Simulation summary

GaAlF6 [R-3] (temperature: 300) was studied in Boltzmann equation in PET-MAD, on a structure that the potential relaxed and DFT didn't, where its wave-like tunneling fraction of κ_L at room temperature from the Boltzmann transport equation with a machine learning potential equals 3.34 %, its four-phonon scattering fraction for heat-carrying phonons at room temperature (BTE, MLIP) equals 5.7 %, its Λ_50 at room temperature (phonon BTE, MLIP) equals 21.5 nm, its aa component of the lattice thermal conductivity tensor at room temperature (phonon Boltzmann equation, ML interatomic potential) equals 10.32 W/m-K, its b-axis lattice thermal conductivity at room temperature (machine-learned interatomic potential, phonon BTE) equals 10.32 W/m-K and its MLIP-based BTE lattice thermal conductivity along c at room temperature equals 14.15 W/m-K.